Calculated properties

PET-OMAD-S+D3(BJ) (machine-learned potential) run on CsLiSe in No. 129 finished: volume of the unit cell (6 atoms) = 155.4 Å³
PET-MAD-S 1.6 (machine-learned potential) run on NaAsS2 in C2/c finished: volume of the unit cell = 362.8 Å³, number of atoms in the cell = 16, volume per atom = 22.68 Å³